First-principles data

La3Li in Pm-3m
functional: PBEsol
transverse acoustic velocity vT in polycrystalline form: 1.351 km/s
θD from elastic constants: 143.4 K

AuS2I in Pnnm
functional: r2SCAN+D4
ρ: 5.85 g/cm3
decomposition energy (negative if stable): 97 meV/atom

delta2-MoN, -2% [1-100] uniaxial strain
functional: PBE
E_strain: 6.245 meV/atom
σ (uniaxial, tension positive): -9.868 GPa

TaZr2C3 in I4/mmm
functional: PBEsol
remark: without LO-TO splitting
highest Γ-point phonon frequency: 650 cm^-1

PdVSi in P4/nmm
functional: MACE-MPA-0 (machine-learned potential)
lowest optical-branch frequency at the BZ center (negative for an imaginary mode): 110.8 cm^-1

Cu3Au-type Cu3Pt, +2.4% strain along [001], no Poisson relaxation
functional: PBEsol
remark: doubtful
basal-plane ρe-ph at room temperature: 3.702 uOhm cm
c-axis resistivity due to electron-phonon scattering at room temperature: 3.864 uOhm cm
electron-phonon mass enhancement parameter λ: 0.158
average distance an electron travels between collisions at room temperature: 26.85 nm
observed: unstrained Cu3Pt (Pm-3m): resistivity = 2.7 μΩ cm (298 K, ordered, phonon part only)

rhombohedral Sb2Te3 in R-3m
functional: r2SCAN+rVV10
E_f: -0.1 eV atom⁻¹
observed: formation enthalpy = -56.5 kJ/mol (rhombohedral, 298 K)

BeZnS2 in P3m1, +1% uniaxial strain along [0001]
functional: rSCAN
reciprocal of the direction-averaged inverse hole effective mass: 0.568 m₀
E_strain: 0.875 meV/atom
σ (uniaxial, tension positive): 1.770 GPa

Cu3BeP2 in P-4m2
functional: r2SCAN
ω_log: 19.1 meV
London magnetic penetration depth of the defect-free crystal from r2SCAN: 45 nm
intrinsic coherence length ξ0 from r²SCAN: 1476 nm
r2SCAN product λ⟨ω²⟩ of EPC constant and mean square phonon frequency: 311 meV²

YFe6Co7 in R-3c
functional: r2SCAN
E_f: -0.1 eV atom⁻¹

ZnRbSb in P4/nmm
functional: r2SCAN
ρ: 4.85 g/cm3
decomposition energy (negative if stable): 64 meV/atom
atomisation energy per atom: 2.04 eV atom⁻¹
DOS(EF): 0.147 per eV per atom

CsCr5Te8 in C2/m
functional: r2SCAN
ρ: 5.94 g/cm3
decomposition energy (negative if stable): -15 meV/atom
atomisation energy per atom: 3.18 eV atom⁻¹
DOS(EF): 0.19 per eV per atom